Simulation summary

monoclinic CuAu2F8 (space group #14), at 300 K | r2SCAN | v_median of heat carriers along the axis of smallest κ 0.82 km s⁻¹ | median relaxation time τ of the heat carriers in the most thermally resistive direction 8.3 ps
hexagonal Te2Se (space group #186), at 300 K | r²SCAN+rVV10 | v_median of heat carriers along the axis of smallest κ 1.1 km s⁻¹ | median relaxation time τ of the heat carriers in the most thermally resistive direction 29 ps